Crystal & Symmetry & Method & Unit cell volume [Å³] & Number of formula units Z \\
\hline
Mn$_{2}$CrMgB$_{4}$ & #47 & HISS & 70.39 & 1 \\